First-principles data

A (1 0 3)-oriented surface of TiV2 (I4/mmm) was studied in DFT-PBEsol, where its E_vac − E_F equals 4.72 eV.